Simulation summary

GdI₃, two-dimensional structure by EV93 -> harmonic mean of the directional hole effective masses 0.507 m_e, highest spin magnetic moment among all atomic sites 6.761 Bohr magnetons
CdSnP₂ chalcopyrite by rSCAN -> harmonic mean of the directional hole effective masses 0.154 m_e
Cu₂TiCl₆ [#146] by r²SCAN+D3(BJ) (remark: doubtful) -> harmonic mean of the directional hole effective masses 1.493 m_e
Pb₂SBr₂ [#166] by rVV10 -> harmonic mean of the directional hole effective masses 0.437 m_e, Hill-averaged shear modulus GH 12.43 GPa, Hill-averaged Young's modulus 32.18 GPa, elastic tensor component C11 50.89 GPa, elastic tensor component C12 17.22 GPa